DFT results

formula & symmetry & functional & result \\
\hline
hafnium tantalum nitride (HfTa$_2$N) & P4/nmm & r2SCAN+D3(BJ) & cell volume V (Z = 2) 119.5 Å³ \\
In$_2$NSb & R3m & DFT-LDA & cell volume V (hexagonal axes) 280.8 Å³; number of formula units Z 3; volume per atom 23.40 Å³ \\